DFT results

We ran r2SCAN+rVV10 with HSE06 band edges on Pnnm FeP2(010) on P21/c ZrO2(110) and found that its valence offset (film less substrate) is 2.77 eV and its conduction offset (film less substrate) is -0.82 eV.
When In$_3$N$_5$Ti$_2$ in P3 is calculated with r²SCAN, the formation energy is -0.8 eV per atom.